DFT results

Crystal  Symmetry  Theory  Result
monoclinic Ba2OHI  C2/m  r²SCAN+D3(BJ)-ATM  cell volume 567.0 Å³; number of formula units Z 4
γ-GaSe  R3m  PBE+D3(BJ)  cell volume (hexagonal axes, 12 atoms) 293.0 Å³
triclinic BaPbAl4O2(BO3)4  P-1  r2SCAN meta-GGA  cell volume 619.2 Å³; number of formula units Z 2; volume per atom 12.90 Å³
monoclinic RuAsSe  P21/c  r²SCAN+rVV10  cell volume 209.9 Å³; number of atoms in the cell 12